DFT results

formula  symmetry  system  functional  remark  result  experiment
Sc$_{12}$Ni$_6$Au  Im-3  -  DFT-r2SCAN  -  PDOS(E$_F$) of scandium 3d orbitals per eV per atom of Sc 0.99; PDOS(E$_F$) of nickel 3d orbitals per eV per atom of Ni 0.32; PDOS(E$_F$) of gold 5d orbitals per eV per atom of Au 0.028  -
Al4SiO8  C2/m  -2.4% biaxial strain in the (001) plane  PET-OMat-S+D3(BJ) (machine-learned potential)  -  V/N 9.3 A^3/atom  -
Hf2VSn  P4/mmm  -  DFT-r2SCAN  -  electronic density of states near the Fermi level (within about 0.2 eV) 0.763 states/eV per atom; average electron speed at the Fermi level 3.278 10⁵ m/s  -
RbGaBP$_2$O$_8$(OH)  P2$_1$/c  -  DFT-r2SCAN  -  oxygen 2p occupation number per atom 5.0; band center ε_2p − E$_{VBM}$ of occupied O states -2.94 eV  -
TaN(100)/1L-MoS$_2$ junction  -  -  r²SCAN+rVV10  -  height of the monolayer above the substrate surface 2.67 Å; WF of the contact 3.14 eV; E$_{vac}$(with sheet) − E$_{vac}$(without sheet) 1.42 eV  -
Ba$_4$CoNbO$_8$  Cmmm  -  r²SCAN+U  -  phonon free energy F$_{ph}$(50 K) 49 meV/atom; phonon free energy F$_{ph}$(100 K) 47 meV/atom; phonon free energy F$_{ph}$(200 K) 33 meV/atom; phonon free energy F$_{ph}$(298 K) 11 meV/atom; phonon free energy F$_{ph}$(600 K) -97 meV/atom; phonon free energy F$_{ph}$(1000 K) -298 meV/atom  -
HfSnO$_4$  Cmmm  native Hf interstitial  DFT-HSE06  -  transition level (4+/2+) above E$_v$ 2.66 eV; transition level (4+/2+) below E$_c$ 1.46 eV  -
MgPd$_3$Pt$_6$  P2$_1$/m  -  DFT-r2SCAN  -  palladium 4d occupation number per atom 9.3; normalized first moment of the occupied Pd 4d projected density of states about E$_F$ -2.69 eV; platinum 5d occupation number per atom 9.0; normalized first moment of the occupied Pt 5d projected density of states about E$_F$ -3.20 eV  -
Ca$_2$ZrSnO$_6$  R3  -  DFT-r2SCAN  -  V/N 12.9 A^3/atom  -
LiPdF$_6$  R-3  -  DFT-r2SCAN  -  wavelength of the reflectance dip 570 nm; reflectivity at the dip wavelength 6 %  -
GaBi  P4/nmm  in the unit cell of InBi  DFT-PBEsol  -  average nearest-neighbor distance 3.018 Å; mean bond length between the Ga site and its 12 nearest neighbours 3.479 Å  -
Sr$_2$La$_2$LiCuS$_2$Te$_4$  C2/m  superlattice with 2/2 periodicity  DFT-r2SCAN  -  heat of formation -1.75 eV per atom  -
Y3ScRh4  P4/mmm  -  DFT-r2SCAN  -  V/N 19.1 A^3/atom  -
CaSi$_2$B$_2$O$_8$  P-1  -  DFT-r2SCAN  -  magnetic moment per atom 0.00 μ_B/atom  -
MgGa$_2$SnN$_4$  I-42m  -  DFT-r2SCAN  -  zz component of the Mg electric-field-gradient tensor in its principal axis system -0.53 ×10²¹ V/m²; EFG asymmetry parameter η at the Mg site 0.00; Mg quadrupolar coupling constant C$_Q$ (absolute value) 2.56 MHz; highest Mg NQR frequency 0.767 MHz; zz component of the Ga electric-field-gradient tensor in its principal axis system 1.88 ×10²¹ V/m²; EFG asymmetry parameter η at the Ga site 0.00  -
ordered In$_{0.5}$Ga$_{0.5}$BN$_2$  Amm2  -  r²SCAN+D3(BJ)-ATM  -  min. optical phonon freq. at Γ (imag. as negative) 122.2 cm^-1; average high-frequency dielectric constant 5.892; orientationally averaged refractive index in the long-wavelength limit 2.427  -
Ca$_2$Au$_2$In  Immm  -  DFT-r2SCAN  -  volume-normalized absorption cross section of a small nanosphere in water (400–700 nm) 34 μm²/μm³; volume-normalized absorption cross section of a small nanosphere in water (700–1350 nm) 4.2 μm²/μm³  -
Fe$_5$Ni$_5$Cu$_2$  C2/m  -  r²SCAN+SOC  -  μ$_{orb}$ of Cu (spins ∥ b) 0.006 μ_B  -
PuV$_3$O$_9$  C2/c  -  r²SCAN+U  -  plutonium 6d occupation number per atom 1.1; band center ε_6d − E$_{VBM}$ of occupied Pu states -4.78 eV; plutonium 5f occupation number per atom 5.1; band center ε_5f − E$_{VBM}$ of occupied Pu states -0.48 eV; vanadium 3d occupation number per atom 2.9; band center ε_3d − E$_{VBM}$ of occupied V states -5.31 eV  -
ThNF  R-3m  F vacancy  r²SCAN with HSE06 band edges  -  zero-phonon energy for hole capture at a centre of charge 0 2.01 eV  -
Sr$_2$PdCu$_6$Si  R-3m  -  DFT-r2SCAN  -  nearest-neighbour Cu–Si distance 2.27 Å; nearest-neighbour Pd–Cu distance 2.53 Å; nearest-neighbour Sr–Cu distance 3.16 Å  -
ordered Mg$_{0.625}$Zn$_{0.375}$O  P2/m  Ca replacing Mg (site 2 of 3), 1 out of 10  DFT-r2SCAN  doubtful  ΔE$_{sub}$ 0.30 eV  -
amorphous HfSiO4  -  Sn on Si's site  DFT-HSE06  this method missed its lab check; a learned potential made the glass; only 3 of 6 sites gave a value  σ of the vertical level E − E$_V$ over sites, q = 0 → -1 0.33 eV  -
Y$_2$NiPt$_4$Ga$_3$  P-4m2  -  DFT-r2SCAN  -  real part ε$_1$ of the complex permittivity for 633 nm light -6.6; imaginary part of the dielectric function at 633 nm 18  -
SrAuGa2Sn  Imm2  -  DFT-r2SCAN  -  real part ε$_1$ of the complex permittivity for 633 nm light -1.7; imaginary part of the dielectric function at 633 nm 18  -
RaSrBr4  R-3m  +2% biaxial strain in the (0001) plane  DFT-PBEsol  -  calculated band gap E$_g$ 4.03 eV  -
CoIr  P-6m2  -  DFT-r2SCAN  -  CIELAB lightness L* 87; a* (CIELAB colour) -1; colour coordinate b* 0.00; C*$_{ab}$ 1  -
Ca$_2$NiCuGa  Imm2  -  DFT-r2SCAN  -  V/N 19.9 A^3/atom  -
SrO$_2$  C2/c  -  DFT-r2SCAN  -  heat of formation -2.09 eV per atom  SrO2 (I4/mmm): formation enthalpy = -153.6 kcal/mol (298 K)
CaH$_4$C$_4$O$_6$  C222$_1$  -  DFT-r2SCAN  -  phonon free energy F$_{ph}$(50 K) 171 meV/atom; phonon free energy F$_{ph}$(100 K) 170 meV/atom; phonon free energy F$_{ph}$(200 K) 165 meV/atom; phonon free energy F$_{ph}$(298 K) 155 meV/atom; phonon free energy F$_{ph}$(600 K) 102 meV/atom; phonon free energy F$_{ph}$(1000 K) -9 meV/atom  -
La$_3$Co$_2$Ge$_4$  C2/m  -  DFT-r2SCAN  -  lanthanum 5d occupation number per atom 2.2; normalized first moment of the occupied La 5d projected density of states about E$_F$ -2.43 eV; lanthanum 4f occupation number per atom 0.2; normalized first moment of the occupied La 4f projected density of states about E$_F$ -1.60 eV; cobalt 3d occupation number per atom 7.8; normalized first moment of the occupied Co 3d projected density of states about E$_F$ -2.08 eV  -
Ca$_3$Cu$_2$Ni(PO$_4$)$_4$  P2$_1$  -  r²SCAN+U  -  effective electron mass in the b direction 3.6 mₑ  -